Computed values

CaNiPN in P4/nmm | PET-OMat-S (machine-learned potential) | volume of the unit cell: 109.8 Å³ | number of atoms in the cell: 8 | volume per atom: 13.72 Å³
AlGaN2 in P3m1 | PBE | cell volume V: 44.89 Å³ | number of formula units Z: 1 | volume per atom: 11.22 Å³
Mg4Pt2GaPb in P-6m2 | LDA | conventional cell volume (8 atoms): 148.5 Å³
Nb15TcC16 in I4mm | r²SCAN | cell volume V (64 atoms): 727.0 Å³